Zr₅Ge₃B (No. 193)
functional: r2SCAN
quadrupole coupling size (B): 0.570 MHz
highest NQR line (B): 0.285 MHz

ScTi2Al2 (P4/mbm)
functional: r2SCAN
electrons per atom (filled shells, Sc 3d): 1.8
band centre from the Fermi level (filled shells, Sc 3d): -1.03 eV
electrons per atom (filled shells, Ti 3d): 3.0
band centre from the Fermi level (filled shells, Ti 3d): -1.06 eV
electrons per atom (filled shells, Al 3p): 2.5
band centre from the Fermi level (filled shells, Al 3p): -2.30 eV

Zr₂Cu₃ (No. 139), (105)-oriented surface
functional: r2SCAN
work function: 3.94 eV

Y₃Ta₃NiOsIr₄Sb₆ (No. 25)
functional: r2SCAN with the gap of HSE06, with independent particles
film's extinction coefficient k at 365 nm: 2.53
film's refractive index n at 365 nm: 3.85

LiTaN₂ (No. 122)
functional: r2SCAN
density: 6.83 g/cm³
energy above competing phases: 113 meV/atom
cohesive energy: 5.94 eV/atom

TaRhAu₂ (No. 51)
functional: r2SCAN
field gradient Vzz (Ta): -1.98 ×10²¹ V/m²
quadrupole coupling size (Ta): 152 MHz
highest NQR line (Ta): 31.2 MHz
field gradient Vzz (Rh): -8.36 ×10²¹ V/m²
field gradient's asymmetry (Rh): 0.97

La₃Fe₂Pd₂Ge₄ (No. 71)
functional: r2SCAN
states at the Fermi level: 0.35 per eV per atom

LaAuSe (No. 129)
functional: r2SCAN+rVV10
formation energy: -1.58 eV per atom